Simulation summary

r2SCAN + SOC gives holes in BaMgSe2 (space group Cmcm) a maximum PF/τ at room temperature of 7.9 ×10¹⁰ W/(m K² s), a maximum PF/τ at 600 K of 22 ×10¹⁰ W/(m K² s) and a maximum PF/τ at 900 K of 37 ×10¹⁰ W/(m K² s).